First-principles data

K3InCl4 in Cmmm
functional: r2SCAN+rVV10
volume: 31 Å³/atom

gallium(II) bromide in Pnna
functional: r2SCAN+rVV10
shear modulus: 7.0 GPa
Young's modulus: 18.0 GPa
Poisson ratio: 0.28
density: 4.15 g/cm³
hydrostatic bulk modulus: 13.9 GPa
universal anisotropy index: 0.36
experiment: GaBr2 (phase not stated): density 3.471 g/cm³

gadolinium titanate in C2/m, (111) surface, outermost layer O, subsurface GdO
functional: r2SCAN meta-GGA
outer atoms move out from slab middle (O): -0.11 Å

Ca3PdAl3 in C2/m
functional: r2SCAN meta-GGA
width of hyperbolic range: 0.00 eV
mean interband ε2 from 800 to 2500 nm: 34

Y4Si3 in I-43d
functional: r2SCAN meta-GGA
wavelength (dip in reflectance): 430 nm
reflectance (dip in reflectance): 35 %

LaY2Si6 in P6/mmm
functional: r2SCAN meta-GGA
permittivity at 633 nm (ε1): -16
permittivity at 633 nm (ε2): 19

Y4Ni3Al in Pmm2, (001) surface, ending in Y over Al and, on the other side, ending in Y over Ni, Ni, Y and Y
functional: r2SCAN meta-GGA
mean surface energy: 0.90 J/m²
mean tensile surface stress averaged over directions: 0.7 N/m

TiGe2O6 in Pnnm, (310) surface
functional: r2SCAN meta-GGA
surface ionization energy: 8.1 eV

lithium nitridotungstate in P4_2/nmc
functional: r2SCAN meta-GGA
field gradient Vzz (W): 24.1 ×10²¹ V/m²
field gradient's asymmetry (W): 0.00
field gradient Vzz (N): -1.59 ×10²¹ V/m²
field gradient's asymmetry (N): 0.86
quadrupole coupling size (N): 0.784 MHz
highest NQR line (N): 0.756 MHz

BaRh2As2 in C2/c
functional: r2SCAN meta-GGA
volume: 22 Å³/atom

BaCe2NpN5 in Immm
functional: HSE06 hybrid DFT
calculated least direct gap: 0.52 eV

tribarium tungstate in P-1, 300 K
functional: r2SCAN meta-GGA
lattice thermal conductivity (a): 1.3 W/(m K)
lattice thermal conductivity (b): 0.84 W/(m K)
lattice thermal conductivity (c): 1.2 W/(m K)